(001)-oriented IrBa3O7 surface (space group P4/mbm, #127), outermost layer Ba2O, subsurface 2 O / DFT (r2SCAN) / work function φ: 2.41 eV